DFT results

Cs2Y2Hg2Se5S [Amm2] by DFT (PBEsol) => cell volume (24 atoms) 716.4 Å³
monoclinic Pb₂Re₂O₉ [C2/c, no. 15] by r2SCAN meta-GGA => cell volume (Z = 4) 1003 Å³